First-principles data

rhombohedral Ag5InMg4 (11-20) in No. 166 by r2SCAN meta-GGA => surface energy σ 0.88 J m⁻²
hexagonal BaCa3S4 in No. 194 by r²SCAN+rVV10 => shear modulus G 37.1 GPa, elastic modulus (E) 91.8 GPa, ν 0.23, crystal density 3.22 g/cm³, bulk modulus under hydrostatic loading 57.6 GPa, universal elastic anisotropy (AU) 0.11
tetragonal MnMo4 in No. 87 by r2SCAN meta-GGA => Mo 4d electron count per atom (filled states) 5.2, EF-referenced center of mass of the occupied Mo 4d partial DOS -2.62 eV, Mn 3d electron count per atom (filled states) 5.6, EF-referenced center of mass of the occupied Mn 3d partial DOS -2.62 eV
Ru3Pt in P-6m2 by PBEsol+DMFT at 600 K with a fixed double counting => relative DMFT spectral weight of the magnetic ions at the poorer gap edge (taken as 0 for no gap or a gap set by a wide band) 0.00 %
tetragonal BaGeMn in No. 129 by r2SCAN meta-GGA => bulk elastic modulus 30 GPa
orthorhombic Be3CdS3Se in No. 25, uniaxially strained by -3% along [100] by r2SCAN meta-GGA => computed VBM–CBM gap 2.87 eV
monoclinic CaGeI4 in No. 12 by vdW-DF2 => wavenumber of the lowest-lying optical phonon at the Brillouin zone centre (negative if imaginary) -26.73 cm⁻¹
La4O in Pm-3m by r²SCAN+rVV10 => mean Bader atomic volume of lanthanum 31.3 Å³, mean Bader atomic volume of oxygen 12.8 Å³
monoclinic Co3O6Y in No. 12, Co-on-Y antisite defect (Co(Y)) by r²SCAN with HSE06 band edges (remark: further charges may be stable) => unpaired electron count at charge 0 4, unpaired electron count at charge -1 3, unpaired electron count at charge -2 2
SrZn7Al5 in Imm2 by r2SCAN meta-GGA => mean Bader charge on strontium atoms 1.28 e, mean Bader charge on zinc atoms -0.50 e, mean Bader charge on aluminum atoms 0.44 e
tetragonal In3Ru in No. 136, electron transport by r²SCAN+SOC (remark: The undoped crystal's own electrons and holes change the coefficient by 10 μV/K or more up to 10¹⁹ per cm³ at 600 K and up to 10²⁰ at 900 K, and the second set's often at heavier doping and lower temperature too. Those values, of which some even have their sign reversed, hang on the gap, and on giving electrons and holes the same relaxation time. HSE06 gives these bands a gap of 0.56 eV) => S at carrier concentration 1e+18 cm⁻³ and T = 300 K -588 μV K⁻¹, S at carrier concentration 1e+19 cm⁻³ and T = 300 K -396 μV K⁻¹, S at carrier concentration 1e+20 cm⁻³ and T = 300 K -224 μV K⁻¹, S at carrier concentration 1e+21 cm⁻³ and T = 300 K -112 μV K⁻¹
hexagonal Ba3N (11-20) in No. 193 by r²SCAN+rVV10 => surface energy σ 0.32 J m⁻²
tetragonal Ba2ClInO3 in No. 129, p-type conduction by r²SCAN+SOC => S at carrier concentration 1e+18 cm⁻³ and T = 600 K 614 μV K⁻¹, S at carrier concentration 1e+19 cm⁻³ and T = 600 K 416 μV K⁻¹, S at carrier concentration 1e+20 cm⁻³ and T = 600 K 219 μV K⁻¹, S at carrier concentration 1e+21 cm⁻³ and T = 600 K 69 μV K⁻¹
cubic Co2Pt in No. 227, parallel spin alignment by DFT-LDA => magnetic moment per atom 1.28 μB per atom
monoclinic LiRbS2Zn in No. 15 by HSE06 hybrid DFT => computed VBM–CBM gap 3.83 eV
monoclinic BiC2Cs2O6 in No. 12 by r²SCAN shifted to the HSE06 gap => refractive index n (λ → ∞) 1.77, electronic dielectric constant 3.13, refractive index at a wavelength of 589 nm 2.14, optical birefringence (λ → ∞) 0.210, birefringence at 589 nm 1.048, direct optical absorption onset E_onset at 1 μm⁻¹ 2.14 eV
orthorhombic CHfLiO7P in No. 31 by r2SCAN meta-GGA => electron density-of-states effective mass 11 m0, conduction band effective density of states Nc at 300 K 9.6e+20 cm⁻³, E_CB2 − E_CB1 0.00 eV, mh* 17 m0, mdh* 12 m0, effective DOS Nv (T = 300 K) 1.1e+21 cm⁻³
tetragonal CaIn5Sc4 in No. 123 by r2SCAN meta-GGA => computed VBM–CBM gap 0.00 eV
orthorhombic Al2CaCu3 in No. 65 by r2SCAN meta-GGA => second-order elastic constant C11 169 GPa, second-order elastic constant C12 54.2 GPa, second-order elastic constant C13 51.7 GPa, second-order elastic constant C22 139 GPa, second-order elastic constant C23 70.9 GPa, second-order elastic constant C33 193 GPa
BaLaBiO4 in Imma by r2SCAN meta-GGA => Ba 5p electron count per atom (filled states) 5.8, Ba 5p-band center vs. VBM (occupied states) -11.48 eV, La 5d electron count per atom (filled states) 1.2, La 5d-band center vs. VBM (occupied states) -2.74 eV, La 4f electron count per atom (filled states) 0.3, La 4f-band center vs. VBM (occupied states) -1.72 eV
tetragonal CoGa2S4 in No. 82, In-on-Co substitution (In(Co)), 12.5% In doping by HSE06 hybrid DFT => computed width of the largest electronic gap close to EF 2.690 eV, computed energy gap between occupied and unoccupied states 0.037 eV, net spin magnetic moment per cell 20 μ_B, largest on-site spin moment 2.588 μ_B
2H-CSi by HSE06 hybrid DFT => computed minimum direct energy gap 5.07 eV [lab value: CSi (3C, F-43m): smallest direct gap 6.0 eV (298 K)]
hexagonal Al3Ir2NiY3 in No. 189 by r2SCAN meta-GGA => mean atomic volume 18.6 Å3/atom
Ba4Ga2O in P21/m, neutral Ga vacancy (7-fold site), 28-atom cell by r²SCAN+SOC => average DOS within approximately ±0.4 eV of the Fermi level 0.745 states/eV per atom